Calculated properties

r²SCAN+rVV10 run on tetragonal cadmium silicon arsenide (101)/tetragonal zinc tin phosphide (101) junction, lattice match 2 finished: work of separation per unit interface area = 1.73 J m⁻², shortest interfacial contact distance = 2.27 Å, interfacial dipole = -0.29 eV
r²SCAN run on Hf3Ir2Zn3 in P-62m finished: elastic shear modulus = 44.7 GPa, modulus of elasticity = 121 GPa, Poisson's ratio ν = 0.36, density ρ = 13 g/cc, bulk modulus B = 139 GPa, AU = 1.7
PET-OMat-S (machine-learned potential) run on Hf4S8Se2V in Cm (remark: doubtful: it includes the strain energy of another functional's geometry) finished: E_f = -1.35 eV/atom
r²SCAN run on CoFe4Ga in P4/mmm finished: average volume per atom = 11.9 A^3/atom
r²SCAN run on BaO3Pt in C2/m finished: computed E_gap = 2.22 eV
r²SCAN+U run on A-site-ordered perovskite Cu3Fe4O12Sm (remark: without LO-TO splitting) finished: ω_max(Γ) = 602 cm⁻¹
r²SCAN run on NiP in Fm-3m finished: elastic shear modulus = 16 GPa, modulus of elasticity = 44 GPa
r²SCAN+rVV10 run on Ca3I8Sn in R-3m finished: E_above_hull = 1 meV atom⁻¹, cohesive energy (E_coh) = 3.33 eV/atom, density ρ = 4.30 g/cc, formation energy E_f calculated with spin–orbit coupling (SOC) = -1.497 eV/atom
CAM-B3LYP run on Rb2CdF2I2 in I4/mmm, -1.5% biaxial strain in the (001) plane finished: computed minimum direct energy gap = 6.404 eV
HSE run on Ca2Cu2Ga in C2/c, (010) surface, 5.6 Å film finished: density of states within about 0.2 eV of the Fermi energy = 0.535 states/eV per atom
GGA-PBEsol run on Ag2Mg in C2/c finished: E_f = -0.19 eV/atom
r²SCAN run on Au2CrPd8 in C2/m finished: average volume per atom = 15.3 A^3/atom
r²SCAN run on Ca3Ce2PuN6 in C2/m finished: E_above_hull = 0.0 meV atom⁻¹, cohesive energy (E_coh) = 5.34 eV/atom, density ρ = 6.51 g/cc, formation energy E_f calculated with spin–orbit coupling (SOC) = -1.510 eV/atom
r²SCAN+rVV10 run on RbLaSeS in R3m, at 300 K finished: κph ∥ a = 3.6 W/mK, lattice contribution to the b-axis thermal conductivity = 3.6 W/mK, κ_lat (c axis) = 1.9 W/mK
r²SCAN run on LiNdO6Ti2 in Pmc2_1 (remark: without LO-TO splitting) finished: ω_max(Γ) = 816 cm⁻¹
r²SCAN+rVV10 run on BaSb2Te4 in Fdd2 finished: occupation n_5p per Ba atom = 6.0, barium 5p band centre (filled states only, valence band top at zero) = -13.22 eV, occupation n_5s per Sb atom = 1.9, antimony 5s band centre (filled states only, valence band top at zero) = -8.62 eV, occupation n_5p per Sb atom = 2.7, occupation n_5s per Te atom = 1.9
r²SCAN+U run on NaCoPaO4 in Imma finished: main component Vzz of the EFG tensor at Na = 0.71 ×10²¹ V/m², (Vxx − Vyy)/Vzz at the Na site = 0.45, magnitude of the Na quadrupole coupling constant = 1.80 MHz, highest pure quadrupole resonance frequency of sodium = 0.928 MHz, main component Vzz of the EFG tensor at Co = 7.79 ×10²¹ V/m², (Vxx − Vyy)/Vzz at the Co site = 0.94
HSE run on KO3Ta (11-20) surface in R-3, 5.4 Å film finished: surface EA = 1.20 eV
WC run on CSi5 in I-4m2, +2.25% biaxial strain in the (001) plane, other dimensions held finished: density of states within about 0.2 eV of the Fermi energy = 0.042 states/eV per atom
r²SCAN run on AsEuNaS4 in Ama2 finished: average electron effective mass = 1.20 m_0
r²SCAN run on CoMn2Te4 in C2/m (remark: metallic, and in good metals electrons carry most of the heat) finished: bulk modulus divided by modulus of rigidity = 2.23, compressional wave velocity = 3.65 km/s, vt = 1.94 km/s, Debye velocity = 2.16 km/s, Debye temperature (ΘD) = 225 K, minimum lattice contribution to the thermal conductivity = 0.51 W/mK
r²SCAN run on Be5Fe (100) surface in F-43m, Be-terminated, with 2 Be beneath and, on the other side, terminated by 2 Be, with Fe beneath finished: surface energy averaged over both terminations = 2.45 J m⁻², tensile surface stress averaged over both faces and all in-plane directions = 0.5 N/m
r²SCAN run on CdMg30O32Zn in P4/mmm, at 600 K finished: ω at 50% κph accumulation (100 nm grains) = 124 cm⁻¹, ω at 90% κph accumulation (100 nm grains) = 375 cm⁻¹
r²SCAN run on CaFeMnSi2 in I-4m2 finished: mean Bader charge on calcium atoms = 1.37 e, mean Bader charge on manganese atoms = 0.32 e, mean Bader charge on iron atoms = -0.01 e, mean Bader charge on silicon atoms = -0.84 e
r²SCAN run on As3BiLa2Ni4 in P-4m2 finished: optical absorption per unit volume of a small spherical particle in water between 400 and 700 nm = 16 μm²/μm³, optical absorption per unit volume of a small spherical particle in water between 700 and 1350 nm = 7.7 μm²/μm³
GGA-PBEsol run on Y5PdIn4 in P4/mmm finished: lowest zone-centre optic mode frequency (negative when imaginary) = 40.18 cm⁻¹
GGA-PBEsol run on Al5As4Bi in I-4 finished: θD^el = 324.7 K
r²SCAN run on In12Mg7Sn in R-3 finished: total DOS at the Fermi energy calculated with SOC = 0.42 per eV per atom
HSE run on As3BiLa4 in Pmmm finished: computed Eg (with SOC) = 0.00 eV
r²SCAN run on AgCu4F7 in Imm2 finished: elastic tensor component C11 = 165 GPa, elastic tensor component C12 = 51.3 GPa, elastic tensor component C13 = 52.7 GPa, elastic tensor component C22 = 105 GPa, elastic tensor component C23 = 25.9 GPa, elastic tensor component C33 = 62.6 GPa
r²SCAN run on BaPtAgSn2 in P4/nmm finished: plasma frequency = 4.52 eV, vF,rms = 6.52 ×10⁵ m/s, interconnect figure of merit ρλ = 16.6 ×10⁻¹⁶ Ω m², min. plasma freq. = 3.67 eV, maximum plasma frequency = 4.88 eV, product of resistivity and electron mean free path along the most favourable axis = 14.2 ×10⁻¹⁶ Ω m²
Meep, on r²SCAN+rVV10 run on Ru2Ta in Pnma finished: polarization extinction ratio (PER) of the wire grid at 365 nm = 44.5 dB, TM transmittance of the wire-grid polarizer at 365 nm = 62 %